BaAgSbSe3 (space group P2_1/m) | r²SCAN+rVV10 | ratio of bulk to shear moduli (K/G): 2.14 | speed of sound (longitudinal): 3.18 km s⁻¹ | transverse speed of sound: 1.71 km s⁻¹ | mean acoustic wave velocity: 1.91 km s⁻¹ | Debye temperature (ΘD): 188 K | glass limit of κ_lat: 0.40 W m⁻¹ K⁻¹
Ag2SF (space group Imma) | DFT (r2SCAN) (remark: metallic, and in good metals electrons carry most of the heat) | ratio of bulk to shear moduli (K/G): 5.68 | speed of sound (longitudinal): 3.91 km s⁻¹ | transverse speed of sound: 1.48 km s⁻¹ | mean acoustic wave velocity: 1.68 km s⁻¹ | Debye temperature (ΘD): 197 K | glass limit of κ_lat: 0.59 W m⁻¹ K⁻¹
La3CO2 (space group Immm) | DFT (r2SCAN) (remark: metallic, and in good metals electrons carry most of the heat) | ratio of bulk to shear moduli (K/G): 1.85 | speed of sound (longitudinal): 5.39 km s⁻¹ | transverse speed of sound: 3.02 km s⁻¹ | mean acoustic wave velocity: 3.36 km s⁻¹ | Debye temperature (ΘD): 379 K | glass limit of κ_lat: 0.91 W m⁻¹ K⁻¹
WPdPt4 (space group Pmmm) | DFT (r2SCAN) (remark: metallic, and in good metals electrons carry most of the heat) | ratio of bulk to shear moduli (K/G): 2.64 | speed of sound (longitudinal): 4.55 km s⁻¹ | transverse speed of sound: 2.28 km s⁻¹ | mean acoustic wave velocity: 2.56 km s⁻¹ | Debye temperature (ΘD): 308 K | glass limit of κ_lat: 0.83 W m⁻¹ K⁻¹
Y2FeIr3 (space group R-3m) | DFT (r2SCAN) (remark: metallic, and in good metals electrons carry most of the heat) | ratio of bulk to shear moduli (K/G): 2.42 | speed of sound (longitudinal): 4.64 km s⁻¹ | transverse speed of sound: 2.40 km s⁻¹ | mean acoustic wave velocity: 2.68 km s⁻¹ | Debye temperature (ΘD): 308 K | glass limit of κ_lat: 0.78 W m⁻¹ K⁻¹
SrMgCo2Ge2 (space group P-3m1) | DFT (r2SCAN) (remark: metallic, and in good metals electrons carry most of the heat) | ratio of bulk to shear moduli (K/G): 1.33 | speed of sound (longitudinal): 4.95 km s⁻¹ | transverse speed of sound: 3.03 km s⁻¹ | mean acoustic wave velocity: 3.35 km s⁻¹ | Debye temperature (ΘD): 378 K | glass limit of κ_lat: 0.88 W m⁻¹ K⁻¹
CaLa2BiN (space group P4/mmm) | r²SCAN+rVV10 (remark: metallic, and in good metals electrons carry most of the heat) | ratio of bulk to shear moduli (K/G): 1.79 | speed of sound (longitudinal): 4.20 km s⁻¹ | transverse speed of sound: 2.38 km s⁻¹ | mean acoustic wave velocity: 2.64 km s⁻¹ | Debye temperature (ΘD): 267 K | glass limit of κ_lat: 0.57 W m⁻¹ K⁻¹
PtF3 (space group R-3) | DFT (r2SCAN) | ratio of bulk to shear moduli (K/G): 2.45 | speed of sound (longitudinal): 2.91 km s⁻¹ | transverse speed of sound: 1.49 km s⁻¹ | mean acoustic wave velocity: 1.67 km s⁻¹ | Debye temperature (ΘD): 210 K | glass limit of κ_lat: 0.58 W m⁻¹ K⁻¹